{"compound": "PtAg3", "space_group": "Pm-3m", "system": "+2% uniaxial strain along [001]", "method": "PBEsol", "lowest q = 0 optical phonon frequency ν_opt (minus sign if imaginary) [cm-1]": 113.7}
{"compound": "Mn5Fe3", "space_group": "Cmmm", "method": "MEAM (force field)", "K0 [GPa]": 148}